DFT results

Within LDA, cubic HgPt3Al8 (Pm-3m) is found to have a lowest q = 0 optical phonon frequency ν_opt (minus sign if imaginary) of 92.02 1/cm.